G0W0@HSE06 predicts that Na4CdOF4 [P42/m] has a minimum direct energy gap Eg from HSE06-based G₀W₀ of 5.64 eV and a minimum direct gap minus fundamental gap (G0W0 on HSE06) of 0.65 eV.
DFT (r2SCAN) gives a (130) slab of Nb3GaC [Cmcm] (outermost layer Ga, subsurface Nb) a surface formation energy of 2.18 J/m².
DFT (LDA) gives CdSn3O4 [I4mm] (under an applied pressure of 2 GPa) a mean atomic volume of 15.4 A^3/atom.
r2SCAN shifted to the HSE06 gap gives Ag2CuAlO4 [P2/m] a theoretical absorption threshold measured from the band-gap energy of 0.57 eV, a direct optical absorption onset E_onset at 10 μm⁻¹ of 2.06 eV, an optical absorption coefficient for vertical transitions at a wavelength of 589 nm of 13 per μm and an ideal solar conversion efficiency of a 0.5 micron thick PV cell without phonon-assisted absorption of 15.4 %.
r2SCAN+rVV10 gives cubic Cu(111) with a trigonal ZrTe2(0001) overlayer, coincidence cell 4 a work of separation W_sep of 1.14 J/m², a shortest distance across the interface of 2.55 Å and a contact potential difference (CPD) of -0.0228 eV.
r2SCAN+rVV10 predicts that a (10-11) slab of La8Ge3Se5 [R-3m] (outermost layer half a plane of La, subsurface Ge2Se2) has a WF of 1.71 eV.
r2SCAN+rVV10 predicts that Sr2LaTe3 [P-3m1] has a La NQCC (absolute value) of 1.10 MHz and a highest-frequency La NQR line of 0.235 MHz.
r2SCAN+rVV10 gives AgMg2GeTe4 [I-42m] an average Bader charge of Ag of 0.14 e, an average Bader charge of Mg of 1.60 e, an average Bader charge of Ge of 0.47 e and an average Bader charge of Te of -0.95 e.